formula	symmetry	case	theory	remark	result
Mo4S3SeTe4	P3m1	-	rVV10	without LO-TO splitting	highest optical phonon frequency at Γ 404 1/cm
I6In2PrTl	R3	-	r2SCAN+rVV10	-	number of electrons in occupied 6s states per Tl atom 2.0; centroid of the occupied Tl 6s PDOS (E_VBM = 0) -4.53 eV; number of electrons in occupied 6p states per Tl atom 0.9; number of electrons in occupied 5d states per Pr atom 1.8; number of electrons in occupied 5s states per In atom 2.0; centroid of the occupied In 5s PDOS (E_VBM = 0) -2.73 eV
CsGdMnSe3	Cmcm	-	r2SCAN+rVV10 and HSE06	-	highest polar longitudinal optical phonon frequency 265 1/cm
Al2Ge4Sr3	C2/m	-	r2SCAN+D3(BJ)	-	calculated Eg 0.0 eV
IrNiY2	Fm-3m	V_Ir^{×}, 32-atom simulation cell	optB88-vdW	-	density of electronic states g(E) within roughly 0.4 eV on either side of the Fermi level 0.568 states/eV per atom
Ba2GeN2	Cmce	-	r2SCAN	-	L* value 56; a* coordinate in CIELAB color space -1; CIE b* -4; C* 4
B2Fe2Sc	I4/mmm	-	r2SCAN	-	resistivity–mean free path product along the worst axis 13.6 ×10⁻¹⁶ Ω m²; charge-current spin polarization Pj 48 %
tetragonal SiU3	-	-	r2SCAN	-	unscreened Drude ħω_p 3.41 eV; minimum unscreened ħω_p over polarizations 3.20 eV; lowest plasmon frequency 15.79 eV; −ε1/ε2 at 633 nm 0.26; opaque-surface solar absorptance α_sol 31 %; T_vis of a 10 nm film 13 %
Ca2Au3Ga	Cm	-	r2SCAN	-	electronic density of states at the Fermi level N(EF) 0.52 per eV per atom
Ga2N2NbTi3	P3m1	-	SG4	-	V/N 13 Å³/atom
Al4CoCu3	P4/mmm	-	r2SCAN	-	shortest Co–Al distance 2.46 angstrom; shortest Cu–Al distance 2.54 angstrom
BrCl2NbO	C2/m	external pressure of 8 GPa	rVV10	-	lowest zone-center optical phonon frequency (negative if imaginary) 28.29 1/cm
Ge(100) contacted by Mo3Ga	-	-	r2SCAN with HSE06 band edges	this method failed its lab check	electron Schottky barrier 0.56 eV; hole Schottky barrier 0.10 eV
NH4Be2(BO3)F2	R3	-	r2SCAN	-	ordinary index of refraction no (E ⊥ c) 1.517; refractive index for light polarized along the c axis 1.443
BiCaCrO5	P21/c	-	r2SCAN+U	-	number of electrons in occupied 2p states per O atom 4.9; centroid of the occupied O 2p PDOS (E_VBM = 0) -3.88 eV
PtSe4Te	C2/m	Nb_Te, under the most favorable growth conditions for the defect	r2SCAN+rVV10 with HSE06 band edges	-	ΔEf(q = +1) with the Fermi energy at the VBM 0.65 eV; ΔEf(q = 0) with the Fermi energy at the VBM 1.06 eV; ΔEf(q = -1) with the Fermi energy at the VBM 1.20 eV
Co3Fe3Ni2	P4mm	-	r2SCAN	-	elastic shear modulus 95 GPa; E-modulus 246 GPa
Mg3MnTe4	P-4m2	-	r2SCAN	-	ΔHf -0.9 eV per atom
BaMg5Bi4	P-3m1	-	r2SCAN+rVV10	-	B0 39 GPa
Ag2NiY3	P4/mmm	-	MACE-MPA-0 (machine-learned potential)	-	lowest zone-center optical phonon frequency (negative if imaginary) 53.06 1/cm
InReSc2Ti2	P4/mmm	-	PBEsol	-	V/N 19 Å³/atom
Fe9Se8	P4mm	-	r2SCAN	-	shortest Fe–Se distance 2.44 angstrom; shortest Fe–Fe distance 2.48 angstrom
pyrite-type GeN2	-	-	r2SCAN	-	elastic shear modulus 250 GPa; E-modulus 574 GPa
Nb4Mo	I4/m	(110) surface, 5.1 Å film	r2SCAN	-	calculated Eg 0.0 eV